MoHf2C3 [P3m1, trigonal] | GGA-PBEsol | volume of the conventional unit cell 86.57 Å³ | number of formula units Z 1 | volume per atom 14.43 Å³